r2SCAN+U+rVV10 predicts that tetragonal CoCl2 in #137 has a volume of the conventional unit cell of 142.3 Å³ and a number of atoms in the cell of 6.
HSE06 predicts that rhombohedral Ge3Sn3C2 in #160 has a volume of the conventional unit cell (hexagonal axes) of 474.3 Å³ and a number of formula units Z of 3.
r²SCAN predicts that Ba3Lu2O6 in Cmce has a volume of the conventional unit cell of 791.6 Å³, a number of formula units Z of 4 and a volume per atom of 17.99 Å³.
r²SCAN predicts that tetragonal Ta3Ru4Al in #123 has a volume of the conventional unit cell of 121.4 Å³, a number of atoms in the cell of 8 and a volume per atom of 15.17 Å³.
LAK predicts that Sr2BiTaO6 in R-3 has a volume of the conventional unit cell (hexagonal axes) of 457.3 Å³, a number of formula units Z of 3 and a volume per atom of 15.24 Å³.
r²SCAN gives tetragonal La2Pd6B in #123 a volume of the conventional unit cell (Z = 1) of 158.2 Å³ and a volume per atom of 17.58 Å³.
LDA predicts that tetragonal TaSiGe2 in #115 (remark: doubtful: the cell isn't fully relaxed) has a volume of the conventional unit cell (4 atoms) of 90.11 Å³.
PET-OMat-S (machine-learned potential) gives orthorhombic TiVSi4 in #22 a volume of the conventional unit cell (24 atoms) of 323.2 Å³.
PET-OMAD-S (machine-learned potential) gives rhombohedral Sn2SeTe in #166 a volume of the conventional unit cell (hexagonal axes, 12 atoms) of 343.0 Å³.
r²SCAN gives TiPt2 in Immm a volume of the conventional unit cell (Z = 2) of 91.50 Å³ and a volume per atom of 15.25 Å³.
r²SCAN predicts that orthorhombic NbMoFeCoSi2 in #31 has a volume of the conventional unit cell (Z = 2) of 155.9 Å³.
r²SCAN predicts that Sn5Ge4Si in Imm2 has a volume of the conventional unit cell of 567.7 Å³, a number of formula units Z of 2 and a volume per atom of 28.38 Å³.
r²SCAN predicts that orthorhombic Ce3Pt3In2Sn in #38 has a volume of the conventional unit cell of 415.8 Å³, a number of formula units Z of 2 and a volume per atom of 23.10 Å³.
GFN1-xTB (tight binding) gives monoclinic Ga2Al3As5 in #5 a volume of the conventional unit cell of 451.6 Å³ and a number of formula units Z of 2.
r²SCAN gives monoclinic Cu3SbTe4 in #12 a volume of the conventional unit cell (Z = 2) of 383.8 Å³.
r2SCAN+rVV10 predicts that monoclinic Tl3La2TbS6 in #12 has a volume of the conventional unit cell (24 atoms) of 668.4 Å³.
r²SCAN predicts that CdI2-type IrTe2 has a volume of the conventional unit cell of 75.18 Å³ and a number of atoms in the cell of 3.
r2SCAN+rVV10 gives HgAu3I3 in C2/m a volume of the conventional unit cell (28 atoms) of 881.4 Å³.
PBE+D3(BJ) gives CaI2 in P63mc a volume of the conventional unit cell (6 atoms) of 237.0 Å³.
OFR2 predicts that tetragonal Ag2CdI4 in #121 has a volume of the conventional unit cell of 507.0 Å³, a number of atoms in the cell of 14 and a volume per atom of 36.22 Å³.
PBEsol predicts that In2AsSb in P-4m2 has a volume of the conventional unit cell of 125.5 Å³ and a number of formula units Z of 1.
BEEF-vdW gives natrotantite (Na2Ta4O11) a volume of the conventional unit cell (hexagonal axes, 102 atoms) of 1262 Å³ and a volume per atom of 12.37 Å³.
r²SCAN predicts that cubic TlSbO3 in #198 has a volume of the conventional unit cell (Z = 16) of 1185 Å³.
r²SCAN gives trigonal Sn2BO3Br in #150 a volume of the conventional unit cell (7 atoms) of 136.5 Å³.
r2SCAN+rVV10 gives tetragonal NaTlAl2Te4 in #97 a volume of the conventional unit cell of 477.6 Å³ and a number of atoms in the cell of 16.
r2SCAN+rVV10 predicts that monoclinic Au3O4 in #14 has a volume of the conventional unit cell (14 atoms) of 191.1 Å³ and a volume per atom of 13.65 Å³.
r²SCAN gives orthorhombic Be2BrF3 in #46 a volume of the conventional unit cell of 413.5 Å³ and a number of formula units Z of 4.
SevenNet-0 (machine-learned potential) predicts that tetragonal CuTlTe2 in #122 has a volume of the conventional unit cell of 517.2 Å³, a number of formula units Z of 4 and a volume per atom of 32.32 Å³.
r²SCAN predicts that orthorhombic Er2Au in #62 has a volume of the conventional unit cell of 301.0 Å³ and a number of atoms in the cell of 12.
r²SCAN predicts that BaCaLa2Cu in P4/mmm has a volume of the conventional unit cell of 198.4 Å³ and a number of atoms in the cell of 5.
r²SCAN predicts that cubic CsB6 in #221 has a volume of the conventional unit cell (Z = 1) of 82.11 Å³.
EAM (force field) predicts that tetragonal Zr2Ag in #139 (remark: doubtful: it relaxed to a cell whose proportions differ from the given one's by over 8%) has a volume of the conventional unit cell of 128.4 Å³ and a number of atoms in the cell of 6.